Simulation summary

At the r²SCAN level, Mn2BiSb in P-6m2 shows a magnetisation μ0M in r2SCAN of 0.98 T, a self-consistent anisotropy field in r2SCAN of 6.2 T and a self-consistent bound on the energy product in r2SCAN of 190 kJ/m³.